Formula	Symmetry	Method	Result
Ca3Al2O6	R-3	r2SCAN+rVV10	volume of the unit cell (hexagonal axes, Z = 18) 2675 Å³
Ba₃SrPd₄Te₄	C2, monoclinic	r2SCAN	volume of the unit cell (24 atoms) 696.6 Å³; volume per atom 29.02 Å³